- mercury zirconium sulfide (HgZrS$_{2}$) in R-3m, #166, temperature: 300: Boltzmann equation in r²SCAN+rVV10 mean phonon Γ/ω at 300 K (r2SCAN BTE) 20.91 %
- magnesium cobalt oxide (MgCo$_{2}$O$_{4}$) in P4$_{1}$22, #91, temperature: 300: Boltzmann equation in r²SCAN mean phonon Γ/ω at 300 K (r2SCAN BTE) 0.59 %, Wigner coherence term as a fraction of the total lattice thermal conductivity at 300 K (r2SCAN, Boltzmann transport) 1.61 %
- Cr2S3 in R-3c, temperature: 300: Boltzmann equation in r²SCAN mean phonon Γ/ω at 300 K (r2SCAN BTE) 0.33 %, Wigner coherence term as a fraction of the total lattice thermal conductivity at 300 K (r2SCAN, Boltzmann transport) 0.70 %